DFT results

| Formula | Space group | Functional | Result |
|---|---|---|---|
| Na3AcSb2Se6 | #12 | r2SCAN+rVV10 | E above hull 23 meV atom⁻¹; E_coh 3.57 eV atom⁻¹; volumetric mass density 5.20 g/cm^3; formation energy with SOC -1.139 eV atom⁻¹ |
| HfMo2O8 | #164 | r2SCAN+rVV10 | E above hull 27 meV atom⁻¹; E_coh 6.32 eV atom⁻¹; volumetric mass density 4.91 g/cm^3; formation energy with SOC -2.552 eV atom⁻¹ |
| K2HgTiO4 | #5 | r2SCAN | E above hull 54 meV atom⁻¹; E_coh 4.31 eV atom⁻¹; volumetric mass density 4.73 g/cm^3; formation energy with SOC -2.041 eV atom⁻¹ |
| Cs4CaCd3F12 | Im-3m | r2SCAN | E above hull 0.0 meV atom⁻¹; E_coh 3.91 eV atom⁻¹; volumetric mass density 5.23 g/cm^3 |